Mn3Ni7Ge2 [#139] by r2SCAN, with independent particles → extinction coefficient k of the film at 193 nm 1.78, film RI at 193 nm 1.50, thickness needed to block 193 nm light to OD 3 61 nm